DFT results

r2SCAN+rVV10 gives Ag3NbTe2Se2 (Cmm2) an energy above hull of 75 meV/atom, a cohesive energy of 3.68 eV/atom, a density of 5.71 g/cm³ and a formation energy with spin-orbit coupling of -0.345 eV/atom.
r2SCANh predicts that monoclinic Cu<sub>2</sub>SiSe<sub>3</sub> (Cc) has a net magnetic moment of 0.0 μB/atom.
r2SCAN+rVV10 predicts that trigonal Cs₃Li₂CeCl₉ (P3̄m1) has an energy above hull of 11 meV/atom, a cohesive energy of 3.78 eV/atom and a density of 3.39 g/cm³.
r²SCAN predicts that ZrPd3 on Ga2AsP(110) has an interface energy of 0.99 J/m².
PET-OMat-S+D3(BJ) (machine-learned potential) predicts that monoclinic GaCl<sub>2</sub>I (C2/m) (at 3 GPa) (remark: without LO-TO splitting) has a highest zone-center phonon frequency of 407 cm-1.
r2SCAN+rVV10 predicts that rhombohedral Ti<sub>2</sub>PTe<sub>2</sub> (R-3m) has a reflectance (450 nm) of 50 %, a reflectance (550 nm) of 46 %, a reflectance (633 nm) of 47 % and a reflectance (650 nm) of 48 %.
HSE06+SOC predicts that hole carriers in tetragonal scheelite bismuth vanadate (I4<sub>1</sub>/a) has a Seebeck coefficient at 900 K (doping 1e+18 per cm³) of 789 μV/K, a Seebeck coefficient at 900 K (doping 1e+19 per cm³) of 591 μV/K, a Seebeck coefficient at 900 K (doping 1e+20 per cm³) of 392 μV/K and a Seebeck coefficient at 900 K (doping 1e+21 per cm³) of 194 μV/K.
r²SCAN gives La5CO4 (Immm) a shear modulus of 64.4 GPa, a Young's modulus of 164 GPa, a Poisson ratio of 0.28, a density of 7.16 g/cm³, a hydrostatic bulk modulus of 122 GPa and a universal anisotropy index of 0.26.
r2SCAN+rVV10 predicts that orthorhombic Rb<sub>2</sub>KCdCl<sub>5</sub> (Immm) has a mean Bader charge (Rb) of 0.86 e, a mean Bader charge (K) of 0.91 e, a mean Bader charge (Cd) of 1.21 e and a mean Bader charge (Cl) of -0.77 e.
r²SCAN predicts that NiPd3S4 (P42/m) has an electron mass (in the ab plane) of 0.45 m_e and an electron mass (along c) of 1.2 m_e.
r2SCAN+U gives monoclinic CaCuGe<sub>2</sub>O<sub>6</sub> (C2/c) a Curie Weiss temperature of 1.8 K.
PBEsol+DMFT gives α-molybdenum ditelluride (at 2 GPa) a largest lasting moment of a d shell in the paramagnet of 0.000 μB and a largest instantaneous moment of a d shell of 1.780 μB.